First-principles data

formula, symmetry, theory, shear modulus (Hill average) [GPa], Young's modulus (Hill average) [GPa], highest zone-centre vibration of the computed cell [cm⁻¹], energy relative to the I4mm order [meV/atom], Poisson's ratio (Hill average), longitudinal speed of sound in a polycrystal [km/s]
LaSnO2Br, Cm, MACE-MPA-0 (machine-learned potential), 23.65, 60.44, 481.7, 41.05, 0.278, 3.637